Calculated properties

Ag2HgSSnTe3 (space group Cm, No. 8), Sn vacancy defect (Vac_Sn), growth conditions most conducive to defect formation by r²SCAN+rVV10 with HSE06 band edges -> defect formation energy of the +2 charge state for EF at the valence band edge 1.25 eV, defect formation energy of the +1 charge state for EF at the valence band edge 1.57 eV, defect formation energy of the 0 charge state for EF at the valence band edge 1.89 eV, defect formation energy of the -1 charge state for EF at the valence band edge 2.55 eV, defect formation energy of the -2 charge state for EF at the valence band edge 2.85 eV, defect formation energy of the -3 charge state for EF at the valence band edge 4.09 eV